DFT results

r2SCAN+U run on NaCoCrF6 (space group P-31c) finished: distance to the convex hull = 7 meV/atom, crystallographic density D_x = 3.63 g/cm^3
r²SCAN run on monoclinic K5AmO5 (space group C2/m) finished: distance to the convex hull = 13 meV/atom, cohesive energy per atom = 3.73 eV/atom, crystallographic density D_x = 4.14 g/cm^3, DFT+SOC formation energy = -1.900 eV/atom
r²SCAN run on triclinic scandium zirconate (space group P-1) finished: distance to the convex hull = 20 meV/atom, cohesive energy per atom = 7.32 eV/atom, crystallographic density D_x = 4.81 g/cm^3
r²SCAN run on monoclinic Sr8PtP2 (space group C2/m) finished: distance to the convex hull = 91 meV/atom, cohesive energy per atom = 3.14 eV/atom, crystallographic density D_x = 3.61 g/cm^3, DFT+SOC formation energy = -0.694 eV/atom